Within r2SCAN meta-GGA, tetragonal NbScTi<sub>2</sub> (space group P4/mmm, tetragonal) is found to have a reflectivity for light of wavelength 450 nm of 50 %, a reflectivity for light of wavelength 550 nm of 52 %, a reflectivity for light of wavelength 633 nm of 52 % and a reflectivity for light of wavelength 650 nm of 53 %.
Within revPBE, hexagonal lutetium manganite (space group P6<sub>3</sub>cm, hexagonal) is found to have a m<sub>spin</sub>(Mn) of 3.10 μB. Measurements on LuMnO3 (P63cm) find an ordered moment of 3.7 μB (hexagonal YMnO3 type, for Mn, neutron diffraction).